Calculated properties

SnGeS₃ (P2₁/c, monoclinic); r2SCAN+rVV10 and r2SCAN; strongest infrared line: 342 cm-1; strongest infrared line's intensity: 287 km/mol; total infrared intensity: 2018 km/mol; highest polar longitudinal frequency: 439 cm-1
Zr₂MgIn (Pmmm, orthorhombic), in the Zr₂ZnIn lattice; r²SCAN; density of states within about 0.2 eV of the Fermi level: 0.722 states/eV per atom; mean Fermi velocity: 3.208 10⁵ m/s; Drude plasma energy (mean over directions): 3.797 eV; resistivity times mean free path, ρλ (mean over directions): 14.92 10⁻¹⁶ Ω m²
Au₅Cu₄, (001) film, slab thickness of about 7 Å; PBEsol; work function: 4.81 eV
dolomite-type SrSn(BO3)2 (R-3); r²SCAN; mean Bader basin volume (Sr): 16.9 Å³; mean Bader basin volume (Sn): 9.6 Å³; mean Bader basin volume (B): 1.6 Å³; mean Bader basin volume (O): 14.9 Å³
Sc₄FeCu (P4/mmm, tetragonal); r²SCAN (remark: metallic, and in good metals electrons carry most of the heat); bulk over shear modulus: 2.35; longitudinal sound speed: 5.07 km/s; transverse sound speed: 2.64 km/s; mean sound speed: 2.96 km/s; Debye temperature: 325 K; minimum lattice thermal conductivity: 0.79 W/(m K)
Ag3Au4Ge (I4/mmm); r²SCAN; resistivity times mean free path along worst axis: 16.8 ×10⁻¹⁶ Ω m²
ScNbCo2 (P4/mmm); PBEsol; theoretical band gap: 0.00 eV
MgLa₂InN (P4/mmm, tetragonal); PET-OMat-S (machine-learned potential); shear modulus (Hill average): 40.39 GPa; Young's modulus (Hill average): 100.2 GPa; elastic constant C11: 130.9 GPa; elastic constant C12: 24.19 GPa; elastic constant C13: 47.61 GPa; elastic constant C33: 83.26 GPa
CsRbTeF₆ (P3, trigonal), biaxial ε_∥ = +1%, (0001) plane; DD-RSH-CAM; theoretical smallest direct gap: 9.162 eV
Co₃B (Pnma, orthorhombic); HSE06; theoretical band gap: 0.00 eV; vs experiment: band gap 0 eV (a metal, no gap)
Ca₂PdPt₄Ge₃ (P-4m2, tetragonal); r²SCAN; states at the Fermi level: 0.43 per eV per atom
LaCoNiAs₂ (P4/nmm, tetragonal); r²SCAN; permittivity at 633 nm (ε1): 4.9; permittivity at 633 nm (ε2): 14
SrZn₂GaSi (I4mm, tetragonal); MACE-MPA-0 (machine-learned potential); shear modulus (Hill average): 35.68 GPa; Young's modulus (Hill average): 87.74 GPa; elastic constant C11: 103.5 GPa; elastic constant C12: 14.90 GPa; elastic constant C13: 38.88 GPa; elastic constant C33: 95.96 GPa
TiAs₂O₆F₂ (P-3m1, trigonal), in the HfAs₂O₆F₂ lattice; rVV10 (remark: without LO-TO splitting); top optical phonon: 888 cm-1
Fe3P (I-4); r2SCAN+D4; elastic constant C33: 293 GPa; elastic constant C44: 87.7 GPa; elastic constant C66: 114 GPa
YPa₂O₆ (Immm, orthorhombic); r²SCAN; magnetisation: 0.098 T; spin polarisation at Fermi level: 96 %
Sc₆RhAu₅ (Cmmm, orthorhombic); r²SCAN; energy of formation: -0.87 eV/atom
KIn₂Br₃ (I4/mmm, tetragonal); r2SCAN+rVV10; mean electron mass: 0.35 m_e
perovskite YScO₃; r²SCAN; mean linear thermal expansion at 300 K in the full quasi-harmonic approximation by r2SCAN: 8.0 10⁻⁶/K; share of the positive part of the expansion at 300 K that modes with a negative Grüneisen parameter cancel, by r2SCAN: 0.00 %
InGaTe₃ (Cc, monoclinic); a model fitted to full electron-phonon transport (PBEsol, on bands fitted to HSE06's, with spin-orbit coupling); best power factor with holes, as a mean over directions, by a model fitted to full matrix elements: 7.8 μW/(cm K²); best power factor with electrons, as a mean over directions, by a model fitted to full matrix elements: 14 μW/(cm K²)
P-3m1 Ta2C(0001) on P63mc AlN(11-20), fit 4; r2SCAN+rVV10; shortest distance across: 2.22 Å; interface dipole: 1.66 eV
SiS₂ (P2₁/c, monoclinic); HSE06; theoretical least direct gap: 4.29 eV
Mo₃S₇Cl₄ (P2₁/c, monoclinic); r2SCAN+rVV10; electrons per atom (filled shells, Mo 4d): 5.0; electrons per atom (filled shells, S 3p): 4.1; band centre from the valence band top (filled shells, S 3p): -3.79 eV; electrons per atom (filled shells, Cl 3p): 5.4; band centre from the valence band top (filled shells, Cl 3p): -2.56 eV
K₂La(NO₃)₅·2H₂O (Fdd2, orthorhombic); r²SCAN; hole mass (along b): 42 m_e; hole mass (along c): 44 m_e; hole mass (along a): 49 m_e
RbCl₂F(110) surface (P4/mmm, tetragonal), 14.0-Å-thick slab; WC; surface electron affinity: 3.78 eV
La₂Ga₆Al (P-3m1, trigonal); r²SCAN; quadrupole coupling size (Ga): 24.1 MHz; highest NQR line (Ga): 13.9 MHz; field gradient Vzz (Al): -0.81 ×10²¹ V/m²; field gradient's asymmetry (Al): 0.00; quadrupole coupling size (Al): 2.88 MHz; highest NQR line (Al): 0.864 MHz
CaTiGa (P4/nmm, tetragonal); PET-MAD-S 1.6 (machine-learned potential); lowest optical phonon at the zone centre (negative if imaginary): 136.9 cm⁻¹
Cu₅Zn₄In (P4/mmm, tetragonal), ε_[110] = +1.6%, uniaxial; MACE-MPA-0 (machine-learned potential); volume: 13.9 Å³/atom
GdScS2I2 (Pmm2); r2SCAN+rVV10; net moment: 0.00 μB/atom
Hf₃RhAu₂Al₃ (P-62m, hexagonal); PET-MAD-S 1.6 (machine-learned potential); elastic constant C44: 96.98 GPa; Poisson's ratio (Hill average): 0.299; longitudinal speed of sound in a polycrystal: 4.513 km/s; transverse speed of sound in a polycrystal: 2.416 km/s; elastic Debye temperature: 309.2 K
Mg₂HfTaN₄ (P2/m, monoclinic); r²SCAN; reflectance (450 nm): 21 %; reflectance (550 nm): 12 %; reflectance (633 nm): 7 %; reflectance (650 nm): 8 %
La₈RuIrPt₂ (P2/m, monoclinic); r²SCAN; electrons per atom (filled shells, La 5d): 2.1; band centre from the Fermi level (filled shells, La 5d): -1.89 eV; electrons per atom (filled shells, La 4f): 0.2; band centre from the Fermi level (filled shells, La 4f): -2.21 eV; electrons per atom (filled shells, Ru 4d): 7.4; band centre from the Fermi level (filled shells, Ru 4d): -2.13 eV